Calculated properties

compound & space group & method & energy to give off solid Mn [eV per Mn atom] \\
\hline
Mn2Rh & Cmcm & DFT (r2SCAN) & 0.33 \\